Within r2SCAN+rVV10, Au2RbS2Tl (Amm2) is found to have a VBM-referenced center of mass of the occupied Au 5d partial DOS of -3.58 eV, a S 3p PDOS per atom integrated over occupied states of 4.8 and a VBM-referenced center of mass of the occupied S 3p partial DOS of -2.70 eV.
Within HSE06, Na3YSc2S6 (C2/m) is found to have a theoretical lowest direct bandgap of 3.39 eV and a theoretical band gap in the presence of spin-orbit coupling of 2.87 eV.
Nb3P (I-4) was studied in r2SCAN, where its partial DOS of Nb 4d states at E_F per eV and Nb atom equals 0.76 and its partial DOS of P 3p states at E_F per eV and P atom equals 0.081.
S on O's site in amorphous Si2N2O (mean over sites) was studied in HSE06 (remark: this method failed its lab check in oxides; a learned potential made the glass; the carrier often lies away from the defect), where its trap level E_t − E_v (1+/0) equals 0.31 eV, its donor ionization energy (1+/0) equals 4.38 eV, its acceptor ionization energy (0/1-) equals 4.00 eV and its trap depth E_c − E_t (0/1-) equals 0.69 eV.